Task: estimate the hybrid DFT (HSE06) result for Na2AgCuF8 (space group P-1).
Answer: calculated least direct gap 3.61 eV and calculated band gap with spin-orbit coupling 3.49 eV

Task: estimate the r²SCAN+DMFT at 600 K with a fixed double counting result for ZrTi2Fe9 (space group R-3m).
Answer: resistivity's change with a tenth of the assumed scattering rate 11 % and paramagnet's electronic thermal conductivity at 600 K by DMFT 15.1 W/(m K)

Q: What does HSE06+SOC give for hole carriers in ZrMoO₅ (space group C2/c)?
A: The Seebeck coefficient at 900 K (doping 1e+18 per cm³) is 738 μV/K, the Seebeck coefficient at 900 K (doping 1e+19 per cm³) is 539 μV/K, the Seebeck coefficient at 900 K (doping 1e+20 per cm³) is 340 μV/K and the Seebeck coefficient at 900 K (doping 1e+21 per cm³) is 132 μV/K.

Q: What does DFT (r2SCAN) give for AgPtRhO₄ (space group Imma) (at 600 K)?
A: The lattice thermal conductivity within one 100 nm grain (a) is 2.9 W/(m K), the lattice thermal conductivity within one 100 nm grain (b) is 3.0 W/(m K) and the lattice thermal conductivity within one 100 nm grain (c) is 2.5 W/(m K).

Q: What does PBEsol+SOC give for WGe2 (space group I4/mmm)?
A: The superconducting gap is 0.045 meV, the London penetration depth is 69 nm, the coherence length is 1400 nm, the Sommerfeld coefficient with phonon enhancement is 3.6 mJ/(K² mol of formula units), the states of both spins at Fermi level is 0.36 per eV per atom and the plasma energy is 3.4 eV.

Task: estimate the DFT (r2SCAN) result for Sr2InOsO6 (space group P21/c).
Answer: electron density of states mass 2.6 m_e, effective density of conduction states at 300 K 1e+20 per cm³, distance to the next conduction band of its spin 0.01 eV, hole mass 2.5 m_e, hole density of states mass 2.6 m_e and effective density of valence states at 300 K 1.1e+20 per cm³

Q: What does BEEF-vdW give for Fe₂CoSn (space group F4̄3m)?
A: The formation energy is 0.02 eV per atom.

Q: What does DFT (r2SCAN) give for CdTiO₃ (cadmium metatitanate) (space group Pnma)?
A: The elastic constant (C11) is 333 GPa, the elastic constant (C12) is 142 GPa, the elastic constant (C13) is 160 GPa, the elastic constant (C22) is 354 GPa, the elastic constant (C23) is 131 GPa and the elastic constant (C33) is 346 GPa.

Q: What does hybrid DFT (HSE06) give for Ga3AsTe3 (space group Pmn21)?
A: The calculated band gap is 0.73 eV.

Task: estimate the r²SCAN+SOC result for hole carriers in Ag₃VSeS₃ (space group R3m) (remark: The undoped crystal's own electrons and holes change the coefficient by 10 μV/K or more up to 10¹⁸ per cm³ at 600 K and up to 10¹⁹ at 900 K, and the second set's often at heavier doping and lower temperature too. Those values hang on the gap, and on giving electrons and holes the same relaxation time. r2SCAN usually makes a gap too narrow. HSE06 gives these bands a gap of 1.67 eV).
Answer: highest power factor over relaxation time (with a coefficient of at least 100 microvolt per K, 300 K) 16 ×10¹⁰ W/(m K² s)

Task: estimate the DFT (r2SCAN) result for Cu₄Zn₂SiGeSe₆Te₂ (space group Pm) (+3.6% shear strain between [010] and [100]).
Answer: energy relative to the unstrained cell 3.111 meV/atom and shear stress 1.217 GPa

Q: What does rVV10 give for Sb substituting for Se (site 2 of 2) in SeO₂ (selenious anhydride) (space group Pmc2₁) (1 in 8)?
A: The lattice constant a is 5.269 Å, the lattice constant b is 4.168 Å, the lattice constant c is 8.275 Å, the mean distance from the doped site to its 3 nearest neighbours is 2.021 Å and the change in volume per atom is 3.158 %.

Task: estimate the DFT (PBEsol) result for Na₂Sb₂Se₃S (space group Pm).
Answer: formation energy -0.64 eV per atom

Task: estimate the r²SCAN+rVV10 result for C₃₈H₃₈O₄ (space group P1̄).
Answer: formation energy -0.14 eV per atom

Q: What does r²SCAN with HSE06 band edges give for interstitial H in Sr3InRhO6 (space group R-3c)?
A: The transition level above valence band (+1/-1) is 2.25 eV and the transition level below conduction band (+1/-1) is 1.06 eV.

Q: What does DFT (r2SCAN) give for YTaFe (space group P4/nmm)?
A: The states at Fermi level with spin-orbit coupling is 0.77 per eV per atom and the cohesive energy with spin-orbit coupling is 5.29 eV/atom.